First-principles data

With PBEsol, we obtain for the (110) surface of Rb2Te5 (C2/m) (6.7 Å film) a surface formation energy of 0.15 J/m^2.
Calculations on the (100) surface of Cs3SbSe3 (P213) with r2SCAN+rVV10 yield a surface formation energy of 0.23 J/m^2.
With r2SCAN+rVV10, we obtain for the BaCl₄Zn (111) surface (Pbcn, #60) a surface formation energy of 0.32 J/m^2.
With r2SCAN, we obtain for the (100) surface of BaSbTe3 (P212121) a surface formation energy of 0.33 J/m^2.
Calculations on the PdS₈Ti₄ (001) surface (I-4m2, #119) (slab thickness = 9.9 Å) with PBEsol yield a surface formation energy of 0.36 J/m^2.
With r2SCAN+rVV10, we obtain for the SiC₆P₂H₁₈Cl₄ (100) surface (P2₁/c, #14) a surface formation energy of 0.11 J/m^2.
Calculations on the La₅Pt₄ (001) surface (C2/m, #12) with r2SCAN yield a surface formation energy of 0.72 J/m^2.
With r2SCAN, we obtain for the (210) surface of SC16 GaAs (Pa-3) a surface formation energy of 0.66 J/m^2. As measured, GaAs (F-43m) has a surface energy of 0.76 J/m² (single crystal, (110) face, double cantilever beam).
Calculations on the Ir₃OTa₂Ti₃ (10-10) surface (P6₃/mcm, #193) with PBEsol yield a surface formation energy of 2.26 J/m^2.
With r2SCAN+rVV10, we obtain for the Ga₃N₂₀O₅₆Ru (010) surface (C2, #5) (remark: may be polar) a surface formation energy of 0.22 J/m^2.
With r2SCAN, we obtain for the GaSn₉ (501) surface (I-4, #82) a surface formation energy of 0.68 J/m^2.
With HSE06, we obtain for the In₄MgPt (100) surface (I4/mcm, #140) (slab thickness = 10.3 Å) (remark: doubtful: it includes the strain energy of another functional's geometry) a surface formation energy of 0.69 J/m^2.
Calculations on the (100) surface of BaC4O4 (I4/mcm) with r2SCAN+rVV10 yield a surface formation energy of 0.44 J/m^2.
Calculations on the AsPSiZn (110) surface (Cc, #9) with r2SCAN+rVV10 yield a surface formation energy of 1.10 J/m^2.
Calculations on the Ca₂MgO₆Te (0001) surface (R3, #146) with r2SCAN yield a surface formation energy of 0.93 J/m^2.
Calculations on the CuIr₂O₆ (10-10) surface (P321, #150) with r2SCAN yield a surface formation energy of 1.45 J/m^2.
With r2SCAN+rVV10, we obtain for the AgRbS₂SeZr (010) surface (Cmcm, #63) a surface formation energy of 0.39 J/m^2.
With r2SCAN, we obtain for the CrNbSn₄ (111) surface (F222, #22) a surface formation energy of 0.89 J/m^2.
Calculations on the Ag₂Al₄Ga (11-20) surface (R-3m, #166) (slab thickness = 4.5 Å) with HSE06 (remark: doubtful: it includes the strain energy of another functional's geometry) yield a surface formation energy of 0.87 J/m^2.
Calculations on the (010) facet of CuCrO₄ (cupric chromate) (Cmcm, #63) with r2SCAN+U+rVV10 yield a surface formation energy of 0.45 J/m^2.
With r2SCAN, we obtain for the (20-21) surface of MnCu4In (P63mc) a surface formation energy of 1.49 J/m^2.
Calculations on the (110) facet of WGe₂ (tungsten digermanide) (I4/mmm, #139) with r2SCAN yield a surface formation energy of 1.85 J/m^2.
Calculations on the CCoCr₂ (010) surface (Pnma, #62) (slab thickness = 9.7 Å) with MACE-MPA-0 (machine-learned potential) yield a surface formation energy of 3.07 J/m^2.
With r2SCAN, we obtain for the K₄(CO₃)₂·3H₂O (001) surface (C2/c, #15) (remark: perhaps lowered by a distortion) a surface formation energy of 0.36 J/m^2.
With r2SCAN, we obtain for the Bi₁₂CoIn₃O₂₈ (30-1) surface (C2, #5) (spin-restricted) a surface formation energy of 0.71 J/m^2.
Calculations on the Fe₃Ta₂V (10-10) surface (P6₃/mmc, #194) (slab thickness = 8.4 Å) with PET-OMat-S (machine-learned potential) yield a surface formation energy of 2.86 J/m^2.
Calculations on the (001) surface of TaTe2 (C2/m) (ending in 2 Te over Ta) with r2SCAN+rVV10 yield a surface formation energy of 0.18 J/m^2.
Calculations on the (20-21) surface of Mn6Si2B (P-62m) with r2SCAN yield a surface formation energy of 1.95 J/m^2.
Calculations on the AsBaGe (11-20) surface (P-6m2, #187) (slab thickness = 9.2 Å) with r2SCAN yield a surface formation energy of 0.33 J/m^2.
With r2SCAN, we obtain for the Co₂GeZn (10-12) surface (P-6m2, #187) a surface formation energy of 1.26 J/m^2.
With r2SCAN, we obtain for the (110) surface of Co7Ni (Fm-3m) (ending in half a plane of Co over Co3Ni) a surface formation energy of 2.72 J/m^2.
With r2SCAN+rVV10, we obtain for the (001) surface of Er3O3SeCl (P4/nmm) a surface formation energy of 0.27 J/m^2.